Calculated properties

formula	space group	functional	result
Sr2Au3ZnSb4	P-4m2	r²SCAN+rVV10	states at Fermi level with spin-orbit coupling 0.21 per eV per atom
CuAuZnAl	F-43m	r2SCAN	states at Fermi level with spin-orbit coupling 0.18 per eV per atom
Ca2Pd3PtSn4	P-4m2	r2SCAN	states at Fermi level with spin-orbit coupling 0.42 per eV per atom
Mg6Ir7Al16	Fm-3m	r2SCAN	states at Fermi level with spin-orbit coupling 0.34 per eV per atom; cohesive energy with spin-orbit coupling 4.57 eV/atom
InBi5	Cmmm	r²SCAN+rVV10	states at Fermi level with spin-orbit coupling 0.56 per eV per atom
HfIr5Al4	P4/mmm	r2SCAN	states at Fermi level with spin-orbit coupling 0.16 per eV per atom; cohesive energy with spin-orbit coupling 6.27 eV/atom
LaPtZn	P-6m2	r2SCAN	states at Fermi level with spin-orbit coupling 0.64 per eV per atom; cohesive energy with spin-orbit coupling 4.41 eV/atom
CaAu2Zn3	C2/m	r2SCAN	states at Fermi level with spin-orbit coupling 0.30 per eV per atom
Ti3Pt4Cu	Pmma	r2SCAN	states at Fermi level with spin-orbit coupling 0.46 per eV per atom; cohesive energy with spin-orbit coupling 5.66 eV/atom
TaFeSi	P2_1/m	r2SCAN	states at Fermi level with spin-orbit coupling 0.51 per eV per atom; cohesive energy with spin-orbit coupling 6.10 eV/atom
Hf3CN2	Immm	r2SCAN	states at Fermi level with spin-orbit coupling 0.26 per eV per atom; cohesive energy with spin-orbit coupling 7.55 eV/atom
Ti6Ir5Ge	C2/m	r2SCAN	states at Fermi level with spin-orbit coupling 0.47 per eV per atom